Co6Sc4TiV (C2/m) by r²SCAN (remark: doubtful; without LO-TO splitting) => highest zone-center phonon frequency 305 cm-1
Ac2CeCs3Te6 (C2/m) by r2SCAN+rVV10 => sizes of spin moments (with spin-orbit coupling, Ce) 1.04 μB, net spin moment (with spin-orbit coupling) 0.99 μB per formula unit
tungstenite (tungsten disulfide) (P6_3/mmc), nearest-neighbor O_S–V_W pair by HSE => net spin moment (charge 0) 0 μB, net spin moment (charge -1) 1 μB
EuCl3·6H2O (P2/c) by r2SCAN+rVV10 => site moments (Eu) 5.97 μB
Pd3Te2 (Cmcm) by r²SCAN => mean phonon frequency (Pd) 99 cm-1, mean phonon frequency (Te) 109 cm-1
Ti2ZnGe3 (Amm2) by PET-OMAD-S (machine-learned potential) => lowest optical phonon at the zone centre (negative if imaginary) 85.86 cm⁻¹
AgCs3F5 (P4/mbm) by HSE => sizes of the largest moments within atomic spheres (Ag) 0.57 μB, sizes of the largest moments within atomic spheres (F) 0.11 μB
amorphous SiO2-TiO2-Al2O3 (22 mol% TiO2 and 4.7 mol% Al2O3, balance SiO2) by r2SCAN+rVV10 (remark: a learned potential made the glass) => harmonic heat capacity (500 K) 0.931 J/(g K), harmonic heat capacity (600 K) 0.988 J/(g K)
La4CoPd3 (Pmm2) by r²SCAN => nearest neighbours (La–Co) 2.83 Å, nearest neighbours (Pd–Pd) 2.97 Å, nearest neighbours (Co–Pd) 3.02 Å, nearest neighbours (La–Pd) 3.06 Å
ScInN2 (R3m) by r²SCAN (remark: without LO-TO splitting) => highest zone-center phonon frequency 595 cm-1
diamond-cubic silicon, Co_i migration, q=+1, unpaired electrons: 2 by CCSD(T) embedded in RPA+ (remark: The program warned of embedding_open_shell_cut) => migration barrier (in all three dimensions) 0.62 eV
AuS (C2/m), holes by r2SCAN + spin-orbit coupling (remark: The undoped crystal's own electrons and holes change the coefficient by 10 μV/K or more up to 10¹⁸ per cm³ at 600 K and up to 10¹⁹ at 900 K, and the second set's often at heavier doping and lower temperature too. Those values, of which some even have their sign reversed, hang on the gap, and on giving electrons and holes the same relaxation time. r2SCAN usually makes a gap too narrow. HSE06 gives these bands a gap of 1.00 eV) => highest power factor over relaxation time (300 K) 12 ×10¹⁰ W/(m K² s), highest power factor over relaxation time (600 K) 39 ×10¹⁰ W/(m K² s), highest power factor over relaxation time (900 K) 72 ×10¹⁰ W/(m K² s)
AlNi4SbZr2 (P-3m1) by r²SCAN => nearest neighbours (Ni–Al) 2.48 Å, nearest neighbours (Ni–Sb) 2.53 Å, nearest neighbours (Zr–Ni) 2.63 Å
BiInS (C2/m) by HSE06 + spin-orbit coupling => undoped conductivity over relaxation time (best conducting, 300 K) 0.0014 ×10¹⁸ per Ω m s, undoped conductivity over relaxation time (best conducting, 600 K) 0.21 ×10¹⁸ per Ω m s, undoped conductivity over relaxation time (best conducting, 900 K) 1.4 ×10¹⁸ per Ω m s, undoped conductivity over relaxation time (second, 300 K) 0.00080 ×10¹⁸ per Ω m s, undoped conductivity over relaxation time (second, 600 K) 0.11 ×10¹⁸ per Ω m s, undoped conductivity over relaxation time (second, 900 K) 0.69 ×10¹⁸ per Ω m s
MnRh5Sc4 (P4/mmm) by r²SCAN => bulk modulus 154 GPa
InMgPt2 (P4/mmm) by r²SCAN (remark: without LO-TO splitting) => highest zone-center phonon frequency 320 cm-1